DFT results

crystal, symmetry, system, method, remark, result
Sr3Ta2O7, I4/mmm, -, r²SCAN, -, energy of formation -3.1 eV per atom
RbBiCr4O14, P21/c, "Bi on Rb's site, in equilibrium with the phases into which the crystal would decompose", r2SCAN with HSE06 band edges, further charges may be stable, formation energy with Fermi level at valence band top (charge +2) -3.02 eV; formation energy with Fermi level at valence band top (charge +1) -0.81 eV
Ba6Lu2Mo3O18, R-3m, -, r²SCAN, -, hole mass (in the ab plane) 2.4 m_e; hole mass (along c) 8.4 m_e
BaEuAg2Te2F2, P4mm, -, r²SCAN, -, site moments (Eu) 6.79 μB
Ag2In4Ga, C2/m, -, r²SCAN, -, unscreened plasma energy of free electrons 6.40 eV; least unscreened plasma energy over polarisations 5.69 eV; lowest plasmon 10.85 eV; plasmonic quality −ε1/ε2 at 633 nm 1.3; sunlight absorbed by an opaque piece 19 %; daylight through a 10 nm film 17 %
Zr3TaSe8, R-3m, -, r2SCAN+rVV10, -, plasma frequency 2.47 eV; rms Fermi velocity 4.09 ×10⁵ m/s; resistivity times mean free path 35.0 ×10⁻¹⁶ Ω m²; lowest plasma frequency 1.34 eV; highest plasma frequency 2.87 eV; resistivity times mean free path along best axis 26.6 ×10⁻¹⁶ Ω m²
BiTa3(PO4)6, R3, -, r²SCAN, -, shear modulus 35.1 GPa; Young's modulus 87.6 GPa; Poisson ratio 0.25; density 4.43 g/cm³; hydrostatic bulk modulus 57.7 GPa; universal anisotropy index 1.3
GaAlS3, R3m, -, r2SCAN+rVV10, -, density 3.27 g/cm³; energy above competing phases 8 meV/atom; cohesive energy 4.23 eV/atom